When orthorhombic Cu5NiSn2 (space group Pmm2, No. 25) is calculated with r2SCAN, the unit-cell volume (8 atoms) is 110.0 Å³.

When tetragonal Al2Ni4TiZr (space group P4/mmm, No. 123) is calculated with PBEsol, the unit-cell volume is 105.1 Å³ and the number of formula units Z is 1.

We ran r2SCAN+rVV10 on triclinic Fe2NiSe3 (space group P-1, No. 2) and found that its unit-cell volume (Z = 2) is 235.7 Å³.

When tetragonal AlCsF4 (space group P4/mmm, No. 123) is calculated with optB88-vdW, the unit-cell volume is 91.81 Å³ and the number of formula units Z is 1.

When defect chalcopyrite CdGa2S4 (space group I-4) is calculated with vdW-DF-cx, the unit-cell volume (Z = 2) is 310.5 Å³.

When Ca2CoTeO6 (space group P21/c) is calculated with r2SCAN+U, the unit-cell volume is 235.8 Å³ and the number of atoms in the cell is 20.

When orthorhombic Cl6O3W2 (space group Cmm2, No. 35) is calculated with r2SCAN+D4, the unit-cell volume is 569.8 Å³, the number of atoms in the cell is 22 and the volume per atom is 25.90 Å³.

When TaTiMo3 (space group I4mm) is calculated with PBEsol, the unit-cell volume (10 atoms) is 157.2 Å³.

We ran r2SCAN+rVV10 on NiPtF6 (space group R-3) and found that its unit-cell volume (hexagonal axes, Z = 3) is 276.7 Å³.

We ran PBE on cubic F3Sn (space group Fm-3m, No. 225) and found that its unit-cell volume is 681.9 Å³, its number of atoms in the cell is 32 and its volume per atom is 21.31 Å³.

We ran r2SCAN on baddeleyite-type NOTa and found that its unit-cell volume (12 atoms) is 128.0 Å³.

When cubic Mg2Si (space group Fm-3m, No. 225) is calculated with PBE, the unit-cell volume is 257.3 Å³ and the number of atoms in the cell is 12.

We ran PBEsol on D019 Ti3Sn (space group P63/mmc) and found that its unit-cell volume is 138.7 Å³ and its number of atoms in the cell is 8.

When cubic HgMnSi (space group F-43m, No. 216) is calculated with PBE (remark: not the ground state), the unit-cell volume (12 atoms) is 245.0 Å³.

When LaB2 (space group P6/mmm) is calculated with PBE, the unit-cell volume is 41.78 Å³ and the number of atoms in the cell is 3.

We ran r2SCAN+rVV10 on monoclinic C12H18N4O2 (space group C2/c, No. 15) and found that its unit-cell volume (144 atoms) is 1155 Å³.

We ran r2SCAN on hexagonal ReSiTa (space group P-62m, No. 189) and found that its unit-cell volume is 132.7 Å³ and its number of formula units Z is 3.

When GaGe2Si4As (space group R3m) is calculated with r2SCAN, the unit-cell volume (hexagonal axes) is 512.9 Å³ and the number of formula units Z is 3.

When PX-phase O3PbTi is calculated with r2SCAN, the unit-cell volume (40 atoms) is 588.4 Å³.

We ran PBEsol on tetragonal CuRu2Sc3 (space group P4/mmm, No. 123) and found that its unit-cell volume is 97.05 Å³ and its number of atoms in the cell is 6.

We ran r2SCAN on hexagonal FeSTeZr6 (space group P-6, No. 174) and found that its unit-cell volume is 177.5 Å³ and its number of atoms in the cell is 9.

We ran r2SCAN on tetragonal BaBiFMg (space group P4/nmm, No. 129) and found that its unit-cell volume is 214.6 Å³ and its number of atoms in the cell is 8.

We ran PBEsol on L11 PtCu (space group R-3m) and found that its unit-cell volume (hexagonal axes, Z = 3) is 80.81 Å³ and its volume per atom is 13.47 Å³.

When triclinic AgAuPd3Sn (space group P1, No. 1) is calculated with r2SCAN, the unit-cell volume (6 atoms) is 99.49 Å³ and the volume per atom is 16.58 Å³.